Computed values

With r²SCAN+rVV10 with HSE06 band edges, we obtain for a vacant cesium site in Cs₅Nb₂S₄Cl₉ [Immm] (2a (0, 0, 0)) (remark: further charges may be stable) a 0–0 transition energy for electron capture starting from charge state 0 of 1.73 eV, a structural relaxation energy after a defect of charge 0 captures an electron of 0.53 eV, a mean energy of the phonons coupled to electron capture by a center of charge 0 of 32 meV, a lower bound on the HR factor for electron capture at charge 0 of 16.3, a classical energy barrier to non-radiative electron capture by the defect in charge state 0 of 0.68 eV and a free-to-bound emission peak (radiative electron capture, initial q = 0) of 1.20 eV.

With r²SCAN+rVV10 with HSE06 band edges, we obtain for a vacant tellurium site in ordered Mg₀.₅Cd₀.₅Te [Cm] (2a (0.31, 0, 0.44)) a ZPL (h⁺ capture at q = +1) of 1.52 eV, a lattice reorganization energy λ (h⁺ capture, initial q = +1) of 1.22 eV, an average phonon energy for hole capture in charge state +1 of 12 meV, a lower limit of the Huang-Rhys parameter for hole capture at q = +1 of 105.3 and a classical NMP hole-capture barrier (initial charge state +1) of 0.02 eV.